Calculated properties

With DFT (r2SCAN), we obtain for Tb2S3 [Pnma] a constant-volume heat capacity at 50 K of 32.5 J/(mol K), a constant-volume heat capacity at 100 K of 72.0 J/(mol K), a constant-volume heat capacity at 200 K of 105.5 J/(mol K), a constant-volume heat capacity at 298 K of 115.5 J/(mol K), a constant-volume heat capacity at 600 K of 122.5 J/(mol K) and a constant-volume heat capacity at 1000 K of 124.0 J/(mol K).

With r2SCAN+rVV10, we obtain for Sb2F7 [P21/m, no. 11] a constant-volume heat capacity at 50 K of 54.0 J/(mol K), a constant-volume heat capacity at 100 K of 107.1 J/(mol K), a constant-volume heat capacity at 200 K of 163.8 J/(mol K), a constant-volume heat capacity at 298 K of 189.9 J/(mol K), a constant-volume heat capacity at 600 K of 214.2 J/(mol K) and a constant-volume heat capacity at 1000 K of 220.5 J/(mol K).

With DFT (r2SCAN), we obtain for K2SrP2O6 [C2/m, no. 12] a constant-volume heat capacity at 50 K of 56 J/(mol K), a constant-volume heat capacity at 100 K of 117 J/(mol K), a constant-volume heat capacity at 200 K of 173 J/(mol K), a constant-volume heat capacity at 298 K of 202 J/(mol K), a constant-volume heat capacity at 600 K of 246 J/(mol K) and a constant-volume heat capacity at 1000 K of 263 J/(mol K).

With r2SCAN+rVV10, we obtain for CmHBr2 [P63/mmc, no. 194] a constant-volume heat capacity at 50 K of 1.06 k_B per atom, a constant-volume heat capacity at 100 K of 1.80 k_B per atom, a constant-volume heat capacity at 200 K of 2.15 k_B per atom, a constant-volume heat capacity at 298 K of 2.33 k_B per atom, a constant-volume heat capacity at 600 K of 2.69 k_B per atom and a constant-volume heat capacity at 1000 K of 2.87 k_B per atom.

With DFT (r2SCAN), we obtain for MnPt2 [I41/amd, no. 141] a constant-volume heat capacity at 50 K of 25.5 J/(mol K), a constant-volume heat capacity at 100 K of 52.5 J/(mol K), a constant-volume heat capacity at 200 K of 68.1 J/(mol K), a constant-volume heat capacity at 298 K of 71.7 J/(mol K), a constant-volume heat capacity at 600 K of 74.1 J/(mol K) and a constant-volume heat capacity at 1000 K of 74.4 J/(mol K).

With DFT (r2SCAN), we obtain for AgPdRhO4 [Imma] a constant-volume heat capacity at 50 K of 23.8 J/(mol K), a constant-volume heat capacity at 100 K of 52.5 J/(mol K), a constant-volume heat capacity at 200 K of 103.6 J/(mol K), a constant-volume heat capacity at 298 K of 133.0 J/(mol K), a constant-volume heat capacity at 600 K of 162.4 J/(mol K) and a constant-volume heat capacity at 1000 K of 170.1 J/(mol K).

Calculations on Mg3N2 [R-3c, no. 167] with DFT (r2SCAN) yield a constant-volume heat capacity at 50 K of 4.5 J/(mol K), a constant-volume heat capacity at 100 K of 25.5 J/(mol K), a constant-volume heat capacity at 200 K of 69.5 J/(mol K), a constant-volume heat capacity at 298 K of 93.0 J/(mol K), a constant-volume heat capacity at 600 K of 115.5 J/(mol K) and a constant-volume heat capacity at 1000 K of 121.0 J/(mol K). Experiment gives Mg3N2 (Ia-3) a heat capacity of 104.6 J/(mol K) (298 K).

With DFT (r2SCAN), we obtain for Ti2GaN [P63/mmc] a constant-volume heat capacity at 50 K of 11.2 J/(mol K), a constant-volume heat capacity at 100 K of 35.2 J/(mol K), a constant-volume heat capacity at 200 K of 66.0 J/(mol K), a constant-volume heat capacity at 298 K of 80.4 J/(mol K), a constant-volume heat capacity at 600 K of 94.0 J/(mol K) and a constant-volume heat capacity at 1000 K of 97.6 J/(mol K).

Calculations on InF2 [C2/m, no. 12] with DFT (r2SCAN) yield a constant-volume heat capacity at 50 K of 17.1 J/(mol K), a constant-volume heat capacity at 100 K of 37.2 J/(mol K), a constant-volume heat capacity at 200 K of 58.8 J/(mol K), a constant-volume heat capacity at 298 K of 66.6 J/(mol K), a constant-volume heat capacity at 600 K of 72.6 J/(mol K) and a constant-volume heat capacity at 1000 K of 74.1 J/(mol K).

With DFT (r2SCAN), we obtain for Mg2MoO4(SeO3) [P21, no. 4] a constant-volume heat capacity at 50 K of 36 J/(mol K), a constant-volume heat capacity at 100 K of 88 J/(mol K), a constant-volume heat capacity at 200 K of 162 J/(mol K), a constant-volume heat capacity at 298 K of 201 J/(mol K), a constant-volume heat capacity at 600 K of 249 J/(mol K) and a constant-volume heat capacity at 1000 K of 264 J/(mol K).

With DFT (r2SCAN), we obtain for BaAgB9O15 [R3c, no. 161] a constant-volume heat capacity at 50 K of 75 J/(mol K), a constant-volume heat capacity at 100 K of 143 J/(mol K), a constant-volume heat capacity at 200 K of 250 J/(mol K), a constant-volume heat capacity at 298 K of 341 J/(mol K), a constant-volume heat capacity at 600 K of 510 J/(mol K) and a constant-volume heat capacity at 1000 K of 588 J/(mol K).

With DFT (r2SCAN), we obtain for AgCuIn2S4 [I-42m] a constant-volume heat capacity at 50 K of 68.0 J/(mol K), a constant-volume heat capacity at 100 K of 118.4 J/(mol K), a constant-volume heat capacity at 200 K of 168.0 J/(mol K), a constant-volume heat capacity at 298 K of 184.0 J/(mol K), a constant-volume heat capacity at 600 K of 195.2 J/(mol K) and a constant-volume heat capacity at 1000 K of 198.4 J/(mol K).

With r2SCAN+rVV10, we obtain for CaSb4Te7 [P-3m1] a constant-volume heat capacity at 50 K of 169 J/(mol K), a constant-volume heat capacity at 100 K of 252 J/(mol K), a constant-volume heat capacity at 200 K of 286 J/(mol K), a constant-volume heat capacity at 298 K of 293 J/(mol K), a constant-volume heat capacity at 600 K of 298 J/(mol K) and a constant-volume heat capacity at 1000 K of 299 J/(mol K).

Calculations on Fe3B7O14 [Cc, no. 9] with r2SCAN+U yield a constant-volume heat capacity at 50 K of 22 J/(mol K), a constant-volume heat capacity at 100 K of 86 J/(mol K), a constant-volume heat capacity at 200 K of 216 J/(mol K), a constant-volume heat capacity at 298 K of 317 J/(mol K), a constant-volume heat capacity at 600 K of 482 J/(mol K) and a constant-volume heat capacity at 1000 K of 550 J/(mol K).

Calculations on gamma-ZnCl2 with r2SCAN+rVV10 yield a constant-volume heat capacity at 50 K of 25.8 J/(mol K), a constant-volume heat capacity at 100 K of 45.9 J/(mol K), a constant-volume heat capacity at 200 K of 63.9 J/(mol K), a constant-volume heat capacity at 298 K of 69.3 J/(mol K), a constant-volume heat capacity at 600 K of 73.5 J/(mol K) and a constant-volume heat capacity at 1000 K of 74.4 J/(mol K). In the lab, ZnCl2 (phase not stated) shows a heat capacity of 17.05 cal/(mol K) (298.15 K).

With DFT (r2SCAN), we obtain for Ca2Ru2O7 [Ima2, no. 46] a constant-volume heat capacity at 50 K of 31 J/(mol K), a constant-volume heat capacity at 100 K of 87 J/(mol K), a constant-volume heat capacity at 200 K of 170 J/(mol K), a constant-volume heat capacity at 298 K of 213 J/(mol K), a constant-volume heat capacity at 600 K of 255 J/(mol K) and a constant-volume heat capacity at 1000 K of 267 J/(mol K).

Calculations on Rb2S2 [P-62m, no. 189] with r2SCAN+rVV10 yield a constant-volume heat capacity at 50 K of 49.6 J/(mol K), a constant-volume heat capacity at 100 K of 76.0 J/(mol K), a constant-volume heat capacity at 200 K of 90.4 J/(mol K), a constant-volume heat capacity at 298 K of 94.8 J/(mol K), a constant-volume heat capacity at 600 K of 98.4 J/(mol K) and a constant-volume heat capacity at 1000 K of 99.2 J/(mol K).

Calculations on Ba3In2P4 [C2/c, no. 15] with r2SCAN+rVV10 yield a constant-volume heat capacity at 50 K of 86.4 J/(mol K), a constant-volume heat capacity at 100 K of 151.2 J/(mol K), a constant-volume heat capacity at 200 K of 198.0 J/(mol K), a constant-volume heat capacity at 298 K of 211.5 J/(mol K), a constant-volume heat capacity at 600 K of 221.4 J/(mol K) and a constant-volume heat capacity at 1000 K of 223.2 J/(mol K).

Calculations on Ba2SrTeO6 [R-3, no. 148] with DFT (r2SCAN) yield a constant-volume heat capacity at 50 K of 58 J/(mol K), a constant-volume heat capacity at 100 K of 111 J/(mol K), a constant-volume heat capacity at 200 K of 172 J/(mol K), a constant-volume heat capacity at 298 K of 203 J/(mol K), a constant-volume heat capacity at 600 K of 235 J/(mol K) and a constant-volume heat capacity at 1000 K of 244 J/(mol K).

With r2SCAN+rVV10, we obtain for GaSbO3 [R-3] a constant-volume heat capacity at 50 K of 15.0 J/(mol K), a constant-volume heat capacity at 100 K of 39.5 J/(mol K), a constant-volume heat capacity at 200 K of 75.5 J/(mol K), a constant-volume heat capacity at 298 K of 95.0 J/(mol K), a constant-volume heat capacity at 600 K of 115.5 J/(mol K) and a constant-volume heat capacity at 1000 K of 121.0 J/(mol K).

With DFT (r2SCAN), we obtain for thiospinel Ni2CoS4 a constant-volume heat capacity at 50 K of 20.3 J/(mol K), a constant-volume heat capacity at 100 K of 72.8 J/(mol K), a constant-volume heat capacity at 200 K of 133.7 J/(mol K), a constant-volume heat capacity at 298 K of 154.0 J/(mol K), a constant-volume heat capacity at 600 K of 169.4 J/(mol K) and a constant-volume heat capacity at 1000 K of 172.9 J/(mol K).

With DFT (r2SCAN), we obtain for Cu8O7 [I-4m2, no. 119] a constant-volume heat capacity at 50 K of 63 J/(mol K), a constant-volume heat capacity at 100 K of 142 J/(mol K), a constant-volume heat capacity at 200 K of 248 J/(mol K), a constant-volume heat capacity at 298 K of 302 J/(mol K), a constant-volume heat capacity at 600 K of 352 J/(mol K) and a constant-volume heat capacity at 1000 K of 366 J/(mol K).

Calculations on MgHg2CdSe4 [I-42m] with r2SCAN+rVV10 yield a constant-volume heat capacity at 50 K of 90.4 J/(mol K), a constant-volume heat capacity at 100 K of 145.6 J/(mol K), a constant-volume heat capacity at 200 K of 181.6 J/(mol K), a constant-volume heat capacity at 298 K of 191.2 J/(mol K), a constant-volume heat capacity at 600 K of 197.6 J/(mol K) and a constant-volume heat capacity at 1000 K of 198.4 J/(mol K).

Calculations on ScPtZn [Cmcm] with DFT (r2SCAN) yield a constant-volume heat capacity at 50 K of 25.2 J/(mol K), a constant-volume heat capacity at 100 K of 51.0 J/(mol K), a constant-volume heat capacity at 200 K of 67.2 J/(mol K), a constant-volume heat capacity at 298 K of 71.1 J/(mol K), a constant-volume heat capacity at 600 K of 73.8 J/(mol K) and a constant-volume heat capacity at 1000 K of 74.4 J/(mol K).

Calculations on Fe6Ge2Si [P-62m, no. 189] with DFT (r2SCAN) yield a constant-volume heat capacity at 50 K of 41.4 J/(mol K), a constant-volume heat capacity at 100 K of 115.2 J/(mol K), a constant-volume heat capacity at 200 K of 180.9 J/(mol K), a constant-volume heat capacity at 298 K of 202.5 J/(mol K), a constant-volume heat capacity at 600 K of 218.7 J/(mol K) and a constant-volume heat capacity at 1000 K of 222.3 J/(mol K).

Calculations on orthorhombic CuGeO3 [Pmma, no. 51] with r2SCAN+rVV10 yield a constant-volume heat capacity at 50 K of 15.5 J/(mol K), a constant-volume heat capacity at 100 K of 39.0 J/(mol K), a constant-volume heat capacity at 200 K of 71.5 J/(mol K), a constant-volume heat capacity at 298 K of 91.0 J/(mol K), a constant-volume heat capacity at 600 K of 113.5 J/(mol K) and a constant-volume heat capacity at 1000 K of 120.5 J/(mol K).

With DFT (r2SCAN), we obtain for RhSi [P21/c, no. 14] a constant-volume heat capacity at 50 K of 6.6 J/(mol K), a constant-volume heat capacity at 100 K of 21.4 J/(mol K), a constant-volume heat capacity at 200 K of 38.0 J/(mol K), a constant-volume heat capacity at 298 K of 43.8 J/(mol K), a constant-volume heat capacity at 600 K of 48.2 J/(mol K) and a constant-volume heat capacity at 1000 K of 49.2 J/(mol K).

Calculations on AlOCl [Pca21, no. 29] with r2SCAN+rVV10 yield a constant-volume heat capacity at 50 K of 13.8 J/(mol K), a constant-volume heat capacity at 100 K of 26.7 J/(mol K), a constant-volume heat capacity at 200 K of 43.8 J/(mol K), a constant-volume heat capacity at 298 K of 54.9 J/(mol K), a constant-volume heat capacity at 600 K of 68.1 J/(mol K) and a constant-volume heat capacity at 1000 K of 72.3 J/(mol K). Experiment gives AlOCl (phase not stated) a heat capacity of 13.6 cal/(mol K) (298 K).

Calculations on Sr8N4S [F-43m] with r2SCAN+rVV10 yield a constant-volume heat capacity at 50 K of 99 J/(mol K), a constant-volume heat capacity at 100 K of 195 J/(mol K), a constant-volume heat capacity at 200 K of 274 J/(mol K), a constant-volume heat capacity at 298 K of 299 J/(mol K), a constant-volume heat capacity at 600 K of 317 J/(mol K) and a constant-volume heat capacity at 1000 K of 322 J/(mol K).

With DFT (r2SCAN), we obtain for Ba3YRhO6 [R-3c, no. 167] a constant-volume heat capacity at 50 K of 51 J/(mol K), a constant-volume heat capacity at 100 K of 117 J/(mol K), a constant-volume heat capacity at 200 K of 197 J/(mol K), a constant-volume heat capacity at 298 K of 232 J/(mol K), a constant-volume heat capacity at 600 K of 263 J/(mol K) and a constant-volume heat capacity at 1000 K of 270 J/(mol K).

Calculations on cubic GeV4S8 with DFT (r2SCAN) yield a constant-volume heat capacity at 50 K of 42 J/(mol K), a constant-volume heat capacity at 100 K of 136 J/(mol K), a constant-volume heat capacity at 200 K of 246 J/(mol K), a constant-volume heat capacity at 298 K of 285 J/(mol K), a constant-volume heat capacity at 600 K of 313 J/(mol K) and a constant-volume heat capacity at 1000 K of 320 J/(mol K).

Calculations on wurtzite AlAs [P63mc, no. 186] with DFT (r2SCAN) yield a constant-volume heat capacity at 50 K of 9.8 J/(mol K), a constant-volume heat capacity at 100 K of 22.8 J/(mol K), a constant-volume heat capacity at 200 K of 38.2 J/(mol K), a constant-volume heat capacity at 298 K of 43.8 J/(mol K), a constant-volume heat capacity at 600 K of 48.2 J/(mol K) and a constant-volume heat capacity at 1000 K of 49.2 J/(mol K). As measured, AlAs (zincblende, F-43m) has a heat capacity of 45.8 J/(mol K) (single crystal).